Compound & Space group & System & Functional & Result \\
\hline
strontium cobalt phosphide SrCo$_4$P$_3$ & P4/mmm, #123 & - & r2SCAN meta-GGA & crystallographic density D$_x$ 6.071 g/cm³; mean nearest-neighbor separation 2.301 Å; a-axis lattice constant 3.652 Å; cell parameter along the c axis 8.536 Å; mean distance d$_{avg}$ of the 4 nearest atoms from the Co site 2.204 Å \\
rock-salt ScP & Fm$\bar{3}$m, #225 & (100) face, outermost layer ScP, subsurface ScP & r2SCAN meta-GGA & mean in-plane tensile surface stress 1.8 N/m \\
ZnSnP2 & R-3m & - & r²SCAN+rVV10 & magnetic moment 0.00 Bohr magnetons per atom \\
Sc$_{12}$GaAl$_3$ intermetallic & P4/mmm, #123 & - & r2SCAN meta-GGA & EFG V$_{zz}$ (Ga) 0.22 ×10²¹ V/m²; asymmetry parameter η of the Ga EFG tensor 0.00; modulus of the gallium nuclear quadrupole coupling e²Qq/h 0.919 MHz; highest ν$_{NQR}$(Ga) 0.460 MHz \\
CsRbNa2Br4 & P2/m & - & r²SCAN+rVV10 & hole effective mass at 2° from [101] 1.4 mₑ; m*$_h$,b 4.4 mₑ; hole effective mass at 5° from [10$\bar{1}$] 7.9 mₑ \\
strontium silver lead sulfide SrAg$_2$PbS$_4$ & I$\bar{4}$2m, #121 & [100] axis strained uniaxially by +1.5% & PET-MAD-S 1.6 (machine-learned potential) & E$_{strain}$ 1.355 meV atom⁻¹; σ (uniaxial, tension positive) 1.232 GPa \\
potassium lithium mercury bromide KLiHgBr$_4$ & P2$_1$/m, #11 & - & r²SCAN+rVV10 & EFG V$_{zz}$ (K) -0.66 ×10²¹ V/m²; asymmetry parameter η of the K EFG tensor 0.21; modulus of the potassium nuclear quadrupole coupling e²Qq/h 0.963 MHz; highest ν$_{NQR}$(K) 0.485 MHz; EFG V$_{zz}$ (Li) -0.025 ×10²¹ V/m² \\
potassium cadmium bismuth hydride K$_2$CdBiH & P2$_1$/m, #11 & - & r²SCAN+rVV10 & EFG V$_{zz}$ (Cd) 7.16 ×10²¹ V/m²; asymmetry parameter η of the Cd EFG tensor 0.75; EFG V$_{zz}$ (Bi) 21.5 ×10²¹ V/m²; asymmetry parameter η of the Bi EFG tensor 0.81; modulus of the bismuth nuclear quadrupole coupling e²Qq/h 219 MHz; highest ν$_{NQR}$(Bi) 34.5 MHz \\
KHCO3 & P21/c & - & r²SCAN+rVV10 & number of electrons in occupied 3p states per K atom 6.0; occupied K 3p band center relative to the valence band maximum -11.19 eV; number of electrons in occupied 1s states per H atom 0.4; occupied H 1s band center relative to the valence band maximum -8.28 eV; number of electrons in occupied 2p states per C atom 1.5; occupied C 2p band center relative to the valence band maximum -5.77 eV \\
Ti3InN & Pm-3m & (111) surface, ending in N over Ti3In & r2SCAN meta-GGA & work function φ 4.78 eV \\
francium lithium chromium fluoride Fr$_2$LiCrF$_6$ & P$\bar{3}$m1, #164 & - & r²SCAN+U & site-averaged Cr spin moment (incl. induced contributions) 3 μB \\
Lu3U2O10 & C2/m & - & r²SCAN+U & effective density of states at the valence band edge at 300 K 1e+21 per cm³; energy separation to the next valence band of the same spin 1.03 eV; energy separation between the spin-up and spin-down valence-band maxima 1.02 eV \\